- TiAg (No. 187), superlattice with a 3 + 3 repeat: DFT-PBEsol basal-plane resistivity due to electron-phonon scattering at room temperature 41.52 μΩ cm, phonon-limited electrical resistivity ρc at room temperature 113.4 μΩ cm, electron-phonon coupling constant λ 0.480, conduction-electron mean free path at room temperature 3.971 nm
- Ba20Ta8O39 (C2): DFT (r2SCAN) bulk modulus (K) 94.7 GPa